Computed values

formula	symmetry	theory	result
BIn<sub>3</sub>P<sub>4</sub>	P-4m2, No. 115	DFT-r2SCAN	unit cell volume 173.9 Å³; number of formula units Z 1
GeTa<sub>3</sub>	Cmcm, No. 63	DFT-r2SCAN	unit cell volume 277.6 Å³; number of formula units Z 4; volume per atom 17.35 Å³
rhombohedral BFO	-	LAK	unit cell volume (hexagonal axes, 30 atoms) 391.8 Å³
MgO<sub>4</sub>Zn<sub>3</sub>	I-42m, No. 121	DFT-r2SCAN	unit cell volume 188.7 Å³; number of atoms in the cell 16